First-principles data

- TiIn₃ intermetallic (I4/mmm, no. 139): PBEsol cell volume (Z = 2) 164.1 Å³
- Hg₂Cd₂S₃Te (P3m1, no. 156): PET-OMat-S (machine-learned potential) cell volume 231.5 Å³, number of formula units Z 1
- RhAl₂ intermetallic (P6̄2m, no. 189): PET-OMat-S (machine-learned potential) conventional cell volume (9 atoms) 131.2 Å³
- barium strontium indium iodide (BaSrIn₂I₆) (R3, no. 146): SevenNet-l3i5 (machine-learned potential) unit cell volume (hexagonal axes) 1563 Å³, number of formula units Z 3, volume per atom 52.11 Å³
- MgBF₅ (Cmc2₁, no. 36): r²SCAN+rVV10 unit cell volume 373.0 Å³, number of atoms in the cell 28
- Ca3PbSe4 (Pmmm): r2SCAN unit cell volume (8 atoms) 217.0 Å³, volume per atom 27.13 Å³
- Hf₂N₂Se (P3̄m1, no. 164): r2SCAN unit cell volume 74.75 Å³, number of atoms in the cell 5
- Pd₇Cd₄Ga₆ intermetallic (Im3̄m, no. 229): r2SCAN cell volume 564.1 Å³, number of atoms in the cell 34
- rubidium thallium palladium chloride (Rb₂TlPdCl₅) (Pmma, no. 51): r2SCAN unit cell volume 547.4 Å³, number of atoms in the cell 18, volume per atom 30.41 Å³
- calcium manganese neptunium oxide (Ca₂MnNpO₆) (R3̄, no. 148): r²SCAN+U unit cell volume (hexagonal axes) 397.5 Å³, number of formula units Z 3
- BaSr4Ca8 (C2/m): PBEsol cell volume (26 atoms) 1177 Å³
- La₄PAsSb₂ (P2/m, no. 10): r2SCAN conventional cell volume 255.6 Å³, number of formula units Z 1